DFT results

MoPt in Pmma, +2.25% biaxial strain in the (010) plane / r2SCAN meta-GGA / volume 15.6 Å^3/atom
RbCa(OH)₃ in P1, no. 1 / r2SCAN+rVV10 / theoretical density 2.92 g/cm3 / energy of cohesion 4.13 eV/atom
Hf2H in P3m1 / rev-vdW-DF2 / volume 15.7 Å^3/atom
CoNiBe₃ in P4/mmm, no. 123 / r2SCAN meta-GGA / ΔE_f -0.31 eV/atom
Ca2Pt2Tl in Immm / r2SCAN meta-GGA / ΔE_f -0.83 eV/atom
LaPb3 in Pm-3m / r2SCAN+D3(BJ) (remark: doubtful) / ⟨v_F⟩ 5.528 10⁵ m/s
Ga(OH)F₂ in Cc, no. 9 / r2SCAN+rVV10 / ΔE_f -2.28 eV/atom
RbMn₃CrO₈ in R3m, no. 160 / r2SCAN+rVV10 / G-modulus 32 GPa / Young's modulus 82 GPa
CeRu₂Al₂ in P-3m1, no. 164 / r2SCAN meta-GGA / calculated band gap 0.00 eV
GdMg4CuAg4 in P4/m / r2SCAN meta-GGA / magnetic moment 0.79 μB/atom
rock-salt BaS in Fm-3m, no. 225, at 1.5 GPa / DFT-LDA / static dielectric constant 13.6 [experiment: BaS (Fm-3m) at ambient pressure: static permittivity 11.3]
Lu2Zr3O9 in P1 / r2SCAN, of the electrons alone, at long wavelengths / index of refraction (n) 2.131 / refractive index anisotropy (Δn) 0.054
NiI₄ in C2/m, no. 12 / r2SCAN+rVV10 / magnetic moment 0.39 μB/atom
NaMnSn₂F₁₁ in C2/m, no. 12 / PBE+U / largest atomic spin magnetic moment 4.680 μ_B
Cs₂ThUSe₆ in Fm-3m, no. 225 / r2SCAN+rVV10 / theoretical density 5.94 g/cm3 / formation energy ΔE_cp relative to the most competing phases 69 meV/atom / energy of cohesion 4.56 eV/atom
ZrNiAl-type LaPtSn / DFT (PBE) / theoretical density 10.35 g/cm3 / energy of cohesion 5.38 eV/atom / electronic density of states at the Fermi level N(E_F) 0.32 per eV per atom
Cs₂TlInCl₆ in P2₁/c, no. 14 / HSE06 hybrid DFT / calculated band gap 3.49 eV
SrCdO₂ in R-3m, no. 166 / r2SCANh / calculated direct band gap 3.56 eV / theoretical density 6.53 g/cm3 / formation energy ΔE_cp relative to the most competing phases 23 meV/atom
WSSe, sheet / LDA+SOC / calculated direct gap E_g,dir 1.542 eV
Ca2GeSi in Amm2 / r2SCAN meta-GGA / smallest principal value of the plasma frequency tensor 1.99 eV / largest principal value of the plasma frequency tensor 3.29 eV / r.m.s. velocity on the Fermi surface 4.53 10⁵ m/s / ρλ product 31.6 10⁻¹⁶ Ω m² / product of bulk resistivity and mean free path along the most favourable axis 22.4 10⁻¹⁶ Ω m² / resistivity–mean free path product along the least favorable axis 52.2 10⁻¹⁶ Ω m²
NbHS2 in P63/mmc / rev-vdW-DF2 / volume 15.1 Å^3/atom
LiBaP in P-6m2, no. 187 / HSE06 hybrid DFT / calculated direct band gap 1.37 eV
L12 TiRh₃ / DFT (PBEsol) / theoretical density 10.80 g/cm3 / average distance from each atom to its closest neighbor 2.686 Å / unit cell dimension a 3.799 Å / average distance from the Rh site to its 12 nearest neighbors 2.686 Å [experiment: density 10.51 g/cm³, a = 3.823 Å (AuCu3 type, alloys with 73 to 80 at.% Rh)]
CsIBr in I4/mmm, no. 139 / r2SCAN meta-GGA / ΔE_f -1.38 eV/atom